First-principles data

CaScCu2Ga2 (space group P-3m1, #164)
functional: HSE06
lowest optical phonon at the zone centre (negative if imaginary): 92.13 cm⁻¹

Rb2ScInI4Br2 (space group P-1, #2)
functional: PBEsol
lowest optical phonon at the zone centre (negative if imaginary): 22.36 cm⁻¹
mean electronic relative permittivity: 4.585
long-wavelength refractive index (mean over directions): 2.141

LiTlBr2 (space group Cmcm)
functional: SevenNet-l3i5 (machine-learned potential)
lowest optical phonon at the zone centre (negative if imaginary): -25.22 cm⁻¹

HfTiCSi (space group Pmn2_1, #31)
functional: PET-MAD-S 1.6 (machine-learned potential)
remark: doubtful: it relaxed to a cell whose proportions differ from the given one's by over 8%
lowest optical phonon at the zone centre (negative if imaginary): 97.02 cm⁻¹

Cd5SSe3Te (space group Imm2, #44)
functional: PBEsol
lowest optical phonon at the zone centre (negative if imaginary): 29.39 cm⁻¹
mean lattice thermal conductivity at 300 K: 4.181 W/(m K)
mean lattice thermal conductivity at 300 K with a single isotope of each element: 4.239 W/(m K)

NiGeF4 (space group Pmn2_1, #31)
functional: CHGNet 0.3.0 (machine-learned potential)
lowest optical phonon at the zone centre (negative if imaginary): -102.0 cm⁻¹

LiNbOsPb (space group F-43m, #216)
functional: N12
lowest optical phonon at the zone centre (negative if imaginary): 155.5 cm⁻¹
birefringence (extraordinary less ordinary index): 0.000

SnMo3S6Te2 (space group P3m1, #156)
functional: r2SCAN+D3(BJ)
lowest optical phonon at the zone centre (negative if imaginary): 10.42 cm⁻¹

TaNbRuN3 (space group Amm2)
functional: PBEsol
lowest optical phonon at the zone centre (negative if imaginary): -99.15 cm⁻¹

CdCN2 (space group I-42d)
functional: r2SCAN
lowest optical phonon at the zone centre (negative if imaginary): 24.88 cm⁻¹

AgNaCdSiS4 (space group I-4)
functional: MACE-MPA-0 (machine-learned potential)
lowest optical phonon at the zone centre (negative if imaginary): 42.81 cm⁻¹

Hf2Ti3ZrN6 (space group P-3m1, #164)
functional: PBEsol
lowest optical phonon at the zone centre (negative if imaginary): 83.43 cm⁻¹
resistivity from phonons at 300 K (in the basal plane): 17.44 μΩ cm
resistivity from phonons at 300 K (along c): 19.28 μΩ cm
electron-phonon coupling constant λ: 0.692
electrons' mean free path at 300 K: 4.300 nm

MgYCu2 (space group Fm-3m, #225)
functional: LDA
lowest optical phonon at the zone centre (negative if imaginary): 87.38 cm⁻¹

HfNiGe2 (space group P4/nmm)
functional: HSE06
lowest optical phonon at the zone centre (negative if imaginary): 89.99 cm⁻¹

La2AsBi (space group R-3m, #166)
functional: HISS+SOC
lowest optical phonon at the zone centre (negative if imaginary): 91.28 cm⁻¹

Ba2MnTeO6 (space group Fm-3m, #225), -0.75% biaxial strain in the (001) plane
functional: HSE06
remark: not the ground state
lowest optical phonon at the zone centre (negative if imaginary): 93.22 cm⁻¹